{"compound": "monoclinic InWO₂", "space_group": "No. 12", "method": "r2SCAN+U", "convex hull distance ΔE_hull [meV atom⁻¹]": 268, "D(E_F) [per eV per atom]": 0.18, "bare Sommerfeld coefficient [mJ/(mol K²)]": 1.68, "mass density [g/cm3]": 9.28, "density of states at the Fermi level with spin-orbit coupling [per eV per atom]": 0.17}
{"compound": "orthorhombic FeRh₆Zn₅", "space_group": "No. 71", "method": "r2SCAN", "convex hull distance ΔE_hull [meV atom⁻¹]": 4, "cohesive energy (E_coh) [eV atom⁻¹]": 4.14, "D(E_F) [per eV per atom]": 0.43, "bare Sommerfeld coefficient [mJ/(mol K²)]": 12.1, "mass density [g/cm3]": 10.42}
{"compound": "rhombohedral Na₃GaNp₃S₈", "space_group": "No. 166", "method": "r2SCAN", "convex hull distance ΔE_hull [meV atom⁻¹]": 89, "cohesive energy (E_coh) [eV atom⁻¹]": 4.49, "D(E_F) [per eV per atom]": 0.16, "bare Sommerfeld coefficient [mJ/(mol K²)]": 5.5, "mass density [g/cm3]": 5.07, "SOC-corrected formation energy [eV atom⁻¹]": -1.607}
{"compound": "tetragonal VMn₂", "space_group": "No. 139", "method": "PBEsol+DMFT", "electronic specific heat coefficient [mJ/(mol K²)]": 13.224}
{"compound": "cubic Ba₂Sr₆Ni", "space_group": "No. 225", "method": "r2SCAN", "convex hull distance ΔE_hull [meV atom⁻¹]": 24, "cohesive energy (E_coh) [eV atom⁻¹]": 2.16, "D(E_F) [per eV per atom]": 0.69, "bare Sommerfeld coefficient [mJ/(mol K²)]": 14.67, "mass density [g/cm3]": 3.05}
{"compound": "amorphous Bi58W18Nb12Ta12 oxide", "method": "r2SCAN+rVV10", "remark": "a learned potential made the glass", "S_vib(300 K) [k_B per atom]": 3.04, "ZPVE [meV atom⁻¹]": 61.0}
{"compound": "tetragonal Ru₂PtCuAl₂", "space_group": "No. 123", "system": "(110) surface plane, 4.3 Å film", "method": "PBEsol+DMFT", "electronic specific heat coefficient [mJ/(mol K²)]": 19.752}
{"compound": "tetragonal Sr₅Bi₃F", "space_group": "No. 140", "method": "r2SCAN+rVV10", "heat capacity at 50 K and constant volume [J/(mol K)]": 124.2, "heat capacity at 100 K and constant volume [J/(mol K)]": 182.7, "heat capacity at 200 K and constant volume [J/(mol K)]": 211.5, "heat capacity at 298 K and constant volume [J/(mol K)]": 218.7, "heat capacity at 600 K and constant volume [J/(mol K)]": 223.2, "heat capacity at 1000 K and constant volume [J/(mol K)]": 224.1}
{"compound": "tetragonal MgPt₂Ag", "space_group": "No. 123", "method": "r2SCAN", "convex hull distance ΔE_hull [meV atom⁻¹]": 54, "cohesive energy (E_coh) [eV atom⁻¹]": 4.47, "D(E_F) [per eV per atom]": 0.38, "bare Sommerfeld coefficient [mJ/(mol K²)]": 3.60, "mass density [g/cm3]": 13.75, "SOC-corrected formation energy [eV atom⁻¹]": -0.456}
{"compound": "Sr3Zn6Sn5", "space_group": "Pmmn", "method": "r2SCAN", "convex hull distance ΔE_hull [meV atom⁻¹]": 54, "cohesive energy (E_coh) [eV atom⁻¹]": 2.55, "D(E_F) [per eV per atom]": 0.35, "bare Sommerfeld coefficient [mJ/(mol K²)]": 11.5, "mass density [g/cm3]": 6.08, "SOC-corrected formation energy [eV atom⁻¹]": -0.375}
{"compound": "orthorhombic ScCu₅In₇", "space_group": "No. 44", "method": "r2SCAN", "convex hull distance ΔE_hull [meV atom⁻¹]": 92, "cohesive energy (E_coh) [eV atom⁻¹]": 3.19, "D(E_F) [per eV per atom]": 0.26, "bare Sommerfeld coefficient [mJ/(mol K²)]": 7.8, "mass density [g/cm3]": 8.17}
{"compound": "tetragonal Nb₂Pd", "space_group": "No. 140", "method": "PBEsol+DMFT", "electronic specific heat coefficient [mJ/(mol K²)]": 10.371}
{"compound": "monoclinic La₂ScAlS₆", "space_group": "No. 14", "method": "r2SCAN", "lattice vibrational entropy at 50 K [J/(mol K)]": 27, "lattice vibrational entropy at 100 K [J/(mol K)]": 89, "lattice vibrational entropy at 200 K [J/(mol K)]": 208, "lattice vibrational entropy at 298 K [J/(mol K)]": 295, "lattice vibrational entropy at 600 K [J/(mol K)]": 461, "lattice vibrational entropy at 1000 K [J/(mol K)]": 586}
{"compound": "cubic Ga₈Sb₇N", "space_group": "No. 216", "method": "r2SCAN+rVV10, harmonic", "r2SCAN first phonon gap ω_top/ω_bottom (no gap = 1)": 1.04, "zero-point vibrational energy (ZPVE) from the r2SCAN meta-GGA [meV atom⁻¹]": 29.0, "lattice vibrational entropy (r2SCAN, T = 298 K) [J/(mol K)]": 598}
{"compound": "cubic Na₂Mg₂P₃O₉N", "space_group": "No. 198", "method": "r2SCAN", "lattice vibrational entropy at 50 K [J/(mol K)]": 15, "lattice vibrational entropy at 100 K [J/(mol K)]": 63, "lattice vibrational entropy at 200 K [J/(mol K)]": 173, "lattice vibrational entropy at 298 K [J/(mol K)]": 272, "lattice vibrational entropy at 600 K [J/(mol K)]": 502, "lattice vibrational entropy at 1000 K [J/(mol K)]": 699}
{"compound": "monoclinic Pd₆Pt₂Bi", "space_group": "No. 12", "method": "r2SCAN", "convex hull distance ΔE_hull [meV atom⁻¹]": 45, "cohesive energy (E_coh) [eV atom⁻¹]": 4.35, "D(E_F) [per eV per atom]": 0.97, "bare Sommerfeld coefficient [mJ/(mol K²)]": 20.70, "mass density [g/cm3]": 14.32, "SOC-corrected formation energy [eV atom⁻¹]": -0.062}
{"compound": "cubic Sc₃SnB", "space_group": "No. 221", "method": "r2SCAN", "specific heat capacity at room temperature [kJ/(kg K)]": 0.418, "electronic heat capacity [J/(mol K)]": 1.0}
{"compound": "monoclinic C₆H₁₆Cl₂N₂", "space_group": "No. 14", "method": "r2SCAN+rVV10", "lattice vibrational entropy at 50 K [J/(mol K)]": 34, "lattice vibrational entropy at 100 K [J/(mol K)]": 86, "lattice vibrational entropy at 200 K [J/(mol K)]": 169, "lattice vibrational entropy at 298 K [J/(mol K)]": 242, "lattice vibrational entropy at 600 K [J/(mol K)]": 432, "lattice vibrational entropy at 1000 K [J/(mol K)]": 645}
{"compound": "monoclinic Ca₃CoIrO₆", "space_group": "No. 15", "method": "r2SCAN+U", "lattice vibrational entropy at 50 K [J/(mol K)]": 13, "lattice vibrational entropy at 100 K [J/(mol K)]": 58, "lattice vibrational entropy at 200 K [J/(mol K)]": 158, "lattice vibrational entropy at 298 K [J/(mol K)]": 241, "lattice vibrational entropy at 600 K [J/(mol K)]": 412, "lattice vibrational entropy at 1000 K [J/(mol K)]": 548}
{"compound": "rhombohedral Pd₅In", "space_group": "No. 155", "method": "PBEsol+DMFT", "electronic specific heat coefficient [mJ/(mol K²)]": 6.714}
{"compound": "orthorhombic TiSn₂", "space_group": "No. 70", "method": "r2SCAN", "convex hull distance ΔE_hull [meV atom⁻¹]": 42, "cohesive energy (E_coh) [eV atom⁻¹]": 3.95, "D(E_F) [per eV per atom]": 0.67, "bare Sommerfeld coefficient [mJ/(mol K²)]": 4.77, "mass density [g/cm3]": 7.04, "SOC-corrected formation energy [eV atom⁻¹]": -0.209}
{"compound": "Sc2Hf5Zr5", "space_group": "C2/m", "method": "r2SCAN", "convex hull distance ΔE_hull [meV atom⁻¹]": 97, "cohesive energy (E_coh) [eV atom⁻¹]": 5.62, "D(E_F) [per eV per atom]": 1.41, "bare Sommerfeld coefficient [mJ/(mol K²)]": 39.8, "mass density [g/cm3]": 8.64, "SOC-corrected formation energy [eV atom⁻¹]": 0.073}
{"compound": "cubic perovskite SmNiO₃", "system": "started as P4/mmm", "method": "PBEsol+DMFT", "electronic specific heat coefficient [mJ/(mol K²)]": 6.655}
{"compound": "cubic V₃Mn₃C", "space_group": "No. 227", "system": "double counting: fixed, bands: r2scan, kelvin: 600", "method": "r2SCAN+DMFT at 600 K with a fixed double counting", "magnetic-ion character at the poorer band edge in DMFT, set to 0 if gapless or if a wide band determines the gap [%]": 0.00, "electronic heat capacity coefficient by DMFT [mJ/(mol K²)]": 36.4}
{"compound": "RhPdGa", "space_group": "I4mm", "method": "PBEsol+DMFT", "electronic specific heat coefficient [mJ/(mol K²)]": 3.879}
{"compound": "orthorhombic Zr₃Co₆P₅", "space_group": "No. 59", "method": "r2SCAN", "convex hull distance ΔE_hull [meV atom⁻¹]": 41, "cohesive energy (E_coh) [eV atom⁻¹]": 5.40, "D(E_F) [per eV per atom]": 0.47, "bare Sommerfeld coefficient [mJ/(mol K²)]": 15.5, "mass density [g/cm3]": 7.19}
{"compound": "IrWO6", "space_group": "P21/c", "method": "r2SCAN", "convex hull distance ΔE_hull [meV atom⁻¹]": 113, "cohesive energy (E_coh) [eV atom⁻¹]": 5.42, "D(E_F) [per eV per atom]": 0.15, "bare Sommerfeld coefficient [mJ/(mol K²)]": 2.80, "mass density [g/cm3]": 7.66, "SOC-corrected formation energy [eV atom⁻¹]": -1.410}
{"compound": "tetragonal Sc₂Cu₄Ga₃Al", "space_group": "No. 115", "method": "r2SCAN", "convex hull distance ΔE_hull [meV atom⁻¹]": 80, "cohesive energy (E_coh) [eV atom⁻¹]": 3.95, "D(E_F) [per eV per atom]": 0.48, "bare Sommerfeld coefficient [mJ/(mol K²)]": 11.3, "mass density [g/cm3]": 6.15}
{"compound": "orthorhombic Sc₂CoGa₂", "space_group": "No. 38", "method": "PBEsol+DMFT", "electronic specific heat coefficient [mJ/(mol K²)]": 10.690}
{"compound": "tetragonal Nb₃Si₂", "space_group": "No. 127", "method": "r2SCAN, quasi-harmonic to first order, at constant pressure, with the electrons' part, if any", "C_p(300 K) from r2SCAN [J/(mol K)]": 112.5}
{"compound": "orthorhombic ZrIrZn", "space_group": "No. 63", "method": "ab initio molecular dynamics (r2SCAN, at a learned potential's melting point)", "AIMD enthalpy change on melting [kJ/mol]": 90.9, "solid-to-liquid volumetric change at the melting point [%]": 4.3, "solid-phase volume V_s at the calculated T_m (AIMD) [Å³ per atom]": 17.95, "AIMD liquid density at the calculated melting point [g/cm3]": 10.31, "average atomic diffusion coefficient in the melt at the calculated melting point (AIMD) [10⁻⁵ cm²/s]": 1.0, "AIMD density of states at the Fermi level of the liquid at the calculated melting point [per eV and atom]": 0.61}
{"compound": "Pu5Ga3", "space_group": "I4/mcm", "method": "r2SCAN", "convex hull distance ΔE_hull [meV atom⁻¹]": 77, "cohesive energy (E_coh) [eV atom⁻¹]": 3.47, "D(E_F) [per eV per atom]": 1.11, "bare Sommerfeld coefficient [mJ/(mol K²)]": 20.96, "mass density [g/cm3]": 12.43, "SOC-corrected formation energy [eV atom⁻¹]": -0.368}